DFT results

Within PBEsol+SOC, CrPd5P in P4/mmm is found to have a density of states within about 0.4 eV of the Fermi level of 0.699 states/eV per atom, a largest spin moment on one atom of 3.123 μB and a largest orbital moment on one atom, in size of 0.019 μB.
Within r2SCAN meta-GGA, AlPdRbF₆ in #62 (for T = 300 K) is found to have a lattice thermal conductivity (a) of 0.76 W/(m K), a lattice thermal conductivity (b) of 1.7 W/(m K) and a lattice thermal conductivity (c) of 0.79 W/(m K).
Ac4N2O3 in C2/m was studied in AM05 (remark: doubtful), where its hole mass (harmonic mean over directions) equals 2.287 m_e.
Within r2SCAN meta-GGA, In₃NiLa₈ in #186 is found to have a mean Bader charge (La) of 0.90 e, a mean Bader charge (Ni) of -1.80 e and a mean Bader charge (In) of -1.79 e.
Within r2SCAN meta-GGA, Hf3Pt5 in P4/mmm is found to have a wavelength (dip in reflectance) of 660 nm and a reflectance (dip in reflectance) of 34 %.
Within r²SCAN+rVV10, CsMg4BiSb2 in P4/mmm is found to have a volume of 32.3 Å³/atom.
CuPt₂Ni₉ in #123 was studied in r2SCAN meta-GGA, where its energy of formation equals -0.04 eV/atom.
CrCl₂ (chromium(II) chloride) in #58 was studied in rVV10, where its energy of formation equals -1.11 eV/atom. In experiments on it, the formation enthalpy is -395.2 kJ/mol (298 K).
Within r²SCAN+rVV10, amorphous Sb40Se38S22 (remark: a learned potential made the glass) is found to have a harmonic heat capacity (500 K) of 0.285 J/(g K) and a harmonic heat capacity (600 K) of 0.287 J/(g K).
Within DFT (PBEsol), CuRh₂Hf in #123 is found to have an elastic constant C13 of 184.2 GPa, an elastic constant C33 of 301.7 GPa, an elastic constant C44 of 121.2 GPa, a Poisson's ratio (Hill average) of 0.308, a longitudinal speed of sound in a polycrystal of 5.154 km/s and a transverse speed of sound in a polycrystal of 2.713 km/s.
Within r²SCAN+rVV10, AcPr₂K₃S₆ in #12 is found to have an electron density of states mass of 1.3 m_e, an effective density of conduction states at 300 K of 3.6e+19 per cm³, a distance to the next conduction band of 0.40 eV, a hole mass of 1.4 m_e, a hole density of states mass of 2.2 m_e and an effective density of valence states at 300 K of 8e+19 per cm³.
InCuGeSe₄ in #82 was studied in r²SCAN+rVV10 and r²SCAN (remark: signs depend on the cell's orientation), where its piezoelectric strain coefficient (d14) equals 2.9 pC/N, its piezoelectric strain coefficient (d15) equals 3.6 pC/N, its piezoelectric strain coefficient (d31) equals 3.9 pC/N and its piezoelectric strain coefficient (d36) equals 11.1 pC/N.
Conduction electrons in ScCuCaSeS₂ in #63 was studied in r²SCAN + SOC (remark: The undoped crystal's own electrons and holes change the coefficient by 10 μV/K or more up to 10¹⁸ per cm³ at 900 K, and the second set's often at heavier doping and lower temperature too. Those values hang on the gap, and on giving electrons and holes the same relaxation time. r2SCAN usually makes a gap too narrow. HSE06 gives these bands a gap of 1.64 eV), where its Seebeck coefficient at 900 K (doping 1e+18 per cm³) equals -508 μV/K, its Seebeck coefficient at 900 K (doping 1e+19 per cm³) equals -476 μV/K, its Seebeck coefficient at 900 K (doping 1e+20 per cm³) equals -284 μV/K and its Seebeck coefficient at 900 K (doping 1e+21 per cm³) equals -114 μV/K.
the Ga₂PtTi₃(100) surface in #123 (terminated by half a layer of PtGa₂, with 3 Ti beneath) was studied in r2SCAN meta-GGA, where its tensile surface stress averaged over directions equals 2.1 N/m.
Within MACE-MPA-0 (machine-learned potential), La3Co2NiSn3 in P-62m is found to have a shear modulus (Hill average) of 34.62 GPa, a Young's modulus (Hill average) of 89.72 GPa, an elastic constant C11 of 110.7 GPa, an elastic constant C12 of 47.17 GPa, an elastic constant C13 of 58.55 GPa and an elastic constant C33 of 110.1 GPa.
N on O's site in CaSeO4 in I41/a (in equilibrium with the phases into which the crystal would decompose) was studied in r²SCAN with HSE06 band edges (remark: further charges may be stable), where its formation energy with Fermi level at valence band top (charge +3) equals -0.41 eV, its formation energy with Fermi level at valence band top (charge +2) equals 0.87 eV, its formation energy with Fermi level at valence band top (charge +1) equals 2.72 eV, its formation energy with Fermi level at valence band top (charge 0) equals 5.05 eV and its formation energy with Fermi level at valence band top (charge -1) equals 7.93 eV.
Within r2SCAN meta-GGA, Zn₅Zr₄La in #123 is found to have a reflectance (450 nm) of 56 %, a reflectance (550 nm) of 58 %, a reflectance (633 nm) of 54 % and a reflectance (650 nm) of 54 %.
Within r²SCAN+rVV10, the I4/mcm Hf₂Si(001)/Fm-3m Cu(100) interface is found to have a work of separation of 3.67 J/m², a shortest distance across of 2.59 Å and a contact potential of -0.156 eV.
PdRhYSi₂ in #119 was studied in r2SCAN meta-GGA, where its unscreened plasma energy of free electrons equals 4.05 eV, its least unscreened plasma energy over polarisations equals 3.23 eV, its lowest plasmon equals 16.44 eV, its plasmonic quality −ε1/ε2 at 633 nm equals 0.46, its sunlight absorbed by an opaque piece equals 41 % and its daylight through a 10 nm film equals 35 %.
Cr₃NiY₄O₁₂ in #2 was studied in r²SCAN+U, where its mean Bader basin volume (Y) equals 11.9 Å³, its mean Bader basin volume (Ni) equals 8.4 Å³, its mean Bader basin volume (Cr) equals 7.2 Å³ and its mean Bader basin volume (O) equals 11.8 Å³.
Within r²SCAN+rVV10, Pu₂BiTl₃Te₆ in #12 is found to have an electrons per atom (filled shells, Pu 6d) of 2.1, an electrons per atom (filled shells, Pu 5f) of 5.4, a band centre from the valence band top (filled shells, Pu 5f) of -0.81 eV, an electrons per atom (filled shells, Te 5s) of 1.7, a band centre from the valence band top (filled shells, Te 5s) of -10.62 eV and an electrons per atom (filled shells, Te 5p) of 4.4.
Within r2SCAN meta-GGA, Sn₇In₂Ba₃ in #166 is found to have a states at the Fermi level per eV per atom of its element (Ba 5d) of 0.36, a states at the Fermi level per eV per atom of its element (In 5s) of 0.16, a states at the Fermi level per eV per atom of its element (In 5p) of 0.21, a states at the Fermi level per eV per atom of its element (Sn 5s) of 0.078 and a states at the Fermi level per eV per atom of its element (Sn 5p) of 0.33.
ZrNa₂Ge₂O₇ in #2 was studied in HSE06 hybrid DFT, where its computed least direct gap equals 5.68 eV.
β-Ga2O3/β-Al1.5In0.5O3 on β-Al1.5In0.5O3(001) was studied in a dielectric-dependent hybrid + SOC (remark: this method failed a lab check: barrier for holes), where its hole barrier from the first layer into the second equals 0.256 eV.